First-principles data

Within r2SCAN with HSE06 band edges, Fe on Sn's site in kesterite Cu2ZnSnSe4 (I-4) (in the growth that favours it most) (remark: further charges may be stable) is found to have a formation energy in the -1 charge state with the Fermi level at the valence band maximum of 1.05 eV and a formation energy in the -2 charge state with the Fermi level at the valence band maximum of 2.37 eV.